Computed values

orthorhombic Sr2Pd5Si4 (Cmce) by r²SCAN => strontium electric field gradient (Vzz) 5.96 ×10²¹ V/m², strontium electric field gradient (EFG) asymmetry parameter 0.86, absolute value of eQV_zz/h at the strontium nucleus 44.0 MHz, position of the highest-frequency peak in the strontium NQR spectrum 6.87 MHz, silicon electric field gradient (Vzz) 3.32 ×10²¹ V/m², silicon electric field gradient (EFG) asymmetry parameter 0.40
cubic ScNi4Au (F-43m) by r²SCAN => scandium electric field gradient (Vzz) 0.00 ×10²¹ V/m², nickel electric field gradient (Vzz) 0.36 ×10²¹ V/m², nickel electric field gradient (EFG) asymmetry parameter 0.00, absolute value of eQV_zz/h at the nickel nucleus 1.42 MHz, position of the highest-frequency peak in the nickel NQR spectrum 0.710 MHz, gold electric field gradient (Vzz) 0.00 ×10²¹ V/m²
tetragonal BaMg2Ni3 (P4/mmm) by MVS => D(E) averaged from about 0.2 eV below to about 0.2 eV above EF 0.801 states/eV per atom
orthorhombic CaTiN2 (Pmmn) by r²SCAN => E_hull 0.0 meV per atom, cohesion energy 5.73 eV atom⁻¹, ρ 3.60 g/cc